Simulation summary

compound  space group  method  result
Tl4GaCl5  I4, No. 79  DFT-PBE  volume of the conventional unit cell (20 atoms) 678.4 Å³
Pu2PCl2  R-3m, No. 166  r2SCAN+rVV10  volume of the conventional unit cell (hexagonal axes) 396.6 Å³; number of formula units Z 3
vacancy-ordered double perovskite Cs2TeCl6  Fm-3m  DFT-PBEsol  volume of the conventional unit cell (36 atoms) 1138 Å³; volume per atom 31.61 Å³
MgCdCuInSe4  Cm  MACE-MPA-0 (machine-learned potential)  volume of the conventional unit cell 431.7 Å³; number of formula units Z 2
TaNb3As2N2  Cm, No. 8  DFT-PBE  volume of the conventional unit cell (16 atoms) 227.3 Å³
ZrTi3Si4  Pm, No. 6  DFT (r2SCAN)  volume of the conventional unit cell 124.3 Å³; number of formula units Z 1
Ta5Nb  P2/m, No. 10  DFT-PBEsol  volume of the conventional unit cell (Z = 1) 105.9 Å³
rock-salt RbCl  Fm-3m  DFT (r2SCAN)  volume of the conventional unit cell 287.7 Å³; number of formula units Z 4
Li3Ac3P4  R-3m, No. 166  r2SCAN+rVV10  volume of the conventional unit cell (hexagonal axes) 716.7 Å³; number of formula units Z 3
HfCoGa5  P4/mmm  DFT (r2SCAN)  volume of the conventional unit cell 109.5 Å³; number of formula units Z 1
Hf2SnSiO8  Immm, No. 71  MACE-MPA-0 (machine-learned potential)  volume of the conventional unit cell 547.6 Å³; number of formula units Z 4; volume per atom 11.41 Å³
CdSc2S4  Fd-3m  r2SCAN+D4  volume of the conventional unit cell 1238 Å³; number of formula units Z 8
MgZn4O5  Immm  MACE-MPA-0+D3(BJ) (machine-learned potential)  volume of the conventional unit cell 196.8 Å³; number of atoms in the cell 20; volume per atom 9.841 Å³
La4B2N5  C2/m, No. 12  SevenNet-l3i5 (machine-learned potential)  volume of the conventional unit cell (Z = 2) 330.7 Å³
BaAuGe3  I4mm, No. 107  DFT-PBEsol  volume of the conventional unit cell (10 atoms) 220.5 Å³
ScCu2Al  Fm-3m  optB88-vdW  volume of the conventional unit cell (16 atoms) 240.2 Å³
HfFeSi3  P6_3/mmc, No. 194  DFT (r2SCAN)  volume of the conventional unit cell (Z = 2) 142.5 Å³
magnesium monoxide (MgO)  Fm-3m, No. 225  DFT-PBEsol  volume of the conventional unit cell (Z = 4) 74.84 Å³
Sc8Hf3TaN12  C2, No. 5  DFT (r2SCAN)  volume of the conventional unit cell 541.9 Å³; number of formula units Z 2
In2Ga2Se3Te  Pm, No. 6  PBE+D3(BJ)  volume of the conventional unit cell 224.8 Å³; number of formula units Z 1; volume per atom 28.10 Å³
CuMn3O4  C2/m  r2SCAN+U  volume of the conventional unit cell (16 atoms) 200.8 Å³
Li2AuSi  F-43m  CHGNet 0.3.0 (machine-learned potential)  volume of the conventional unit cell 228.2 Å³; number of atoms in the cell 16
Al4SiC4  P6_3mc, No. 186  hybrid DFT (HSE06)  volume of the conventional unit cell (Z = 2) 200.6 Å³
NaAgGa2S2Te2  C2, No. 5  r2SCAN+D3(BJ)-ATM  volume of the conventional unit cell (16 atoms) 412.0 Å³
Cd4Zn6Te3SSe6  Pm, No. 6  DFT-PBEsol  volume of the conventional unit cell 518.5 Å³; number of atoms in the cell 20
FeSbO2F4  Cc, No. 9  r2SCAN+U  volume of the conventional unit cell (Z = 4) 561.6 Å³
CsHgAs3O6  R3, No. 146  DFT-PBEsol  volume of the conventional unit cell (hexagonal axes) 658.8 Å³; number of formula units Z 3
Mg3Cu3S5Se  P3m1  PET-OMat-S (machine-learned potential)  volume of the conventional unit cell 251.1 Å³; number of atoms in the cell 12
Ga2CS  R3m, No. 160  DFT-PBEsol  volume of the conventional unit cell (hexagonal axes) 195.2 Å³; number of formula units Z 3; volume per atom 16.26 Å³
Mn2Pd5Pb  C2/m, No. 12  DFT (r2SCAN)  volume of the conventional unit cell 510.1 Å³; number of atoms in the cell 32; volume per atom 15.94 Å³
ZrTi7N4  Imm2, No. 44  DFT-PBEsol  volume of the conventional unit cell 300.2 Å³; number of atoms in the cell 24
stannite-type Cu2CdSiTe4  -  BEEF-vdW  volume of the conventional unit cell (Z = 2) 472.1 Å³; volume per atom 29.50 Å³